Computed values

r2SCAN meta-GGA run on Ag5Zn in P4/mmm finished: elastic constant (C11) = 150 GPa, elastic constant (C12) = 68.7 GPa, elastic constant (C13) = 97.4 GPa, elastic constant (C33) = 118 GPa, elastic constant (C44) = 49.0 GPa, elastic constant (C66) = 19.7 GPa
r²SCAN+U run on V3Ba2HP6O22 in #2 finished: elastic constant (C44) = 49.8 GPa, elastic constant (C55) = 35.7 GPa, elastic constant (C66) = 48.0 GPa, elastic constant (C14) = -0.3 GPa, elastic constant (C15) = -15.3 GPa, elastic constant (C16) = -3.6 GPa